Computed values

Within r2SCAN+rVV10, GeSbScTe4 (R3m, no. 160) is found to have a unit cell volume (hexagonal axes) of 632.1 Å³ and a number of formula units Z of 3.

Within PBEsol, Cu5NiPt2 (Pmmm, no. 47) is found to have a unit cell volume (Z = 1) of 98.59 Å³.

Within r2SCAN, S5SiSr2Zn (P2_1, no. 4) is found to have a cell volume of 913.0 Å³ and a number of atoms in the cell of 36.

La3RhSn (Pnma) was studied in r2SCAN, where its unit-cell volume (Z = 4) equals 614.4 Å³.

HfMgSb2 (R-3m, no. 166) was studied in r2SCAN+rVV10, where its unit cell volume (hexagonal axes) equals 302.9 Å³ and its number of atoms in the cell equals 12.

Within rev-vdW-DF2, Al2B2N3As (Pmm2) is found to have a unit cell volume (8 atoms) of 97.54 Å³.

Within r2SCAN, YMg2Si2 (P4/mmm) is found to have a unit cell volume (Z = 1) of 100.8 Å³ and a volume per atom of 20.15 Å³.

Within HSE06, GaIn3O8Sr2 (R-3m, no. 166) is found to have a volume of the conventional unit cell (hexagonal axes) of 604.0 Å³, a number of formula units Z of 3 and a volume per atom of 14.38 Å³.

AlFe2Mn (I4/mmm, no. 139) was studied in r2SCAN, where its volume of the unit cell equals 101.1 Å³ and its number of formula units Z equals 2.

La2MgFeO6 (C2/m) was studied in r2SCAN+U, where its unit cell volume equals 239.4 Å³, its number of formula units Z equals 2 and its volume per atom equals 11.97 Å³.

Within PBEsol, CdNa2Se4Sn (I-42m, no. 121) is found to have a unit-cell volume of 393.8 Å³ and a number of formula units Z of 2.

Within LDA, CaPd2Si2 (I4/mmm) is found to have a unit-cell volume of 166.6 Å³, a number of formula units Z of 2 and a volume per atom of 16.66 Å³.